First-principles data

r²SCAN+U gives Ce1 Cl6 Pu1 [#174] an energy above the convex hull of 1 meV per atom and a density of 4.77 g cm⁻³.

r²SCAN+U gives B1 F3 Fe3 O3 [#176] an energy above the convex hull of 0.0 meV per atom and a density of 4.12 g cm⁻³.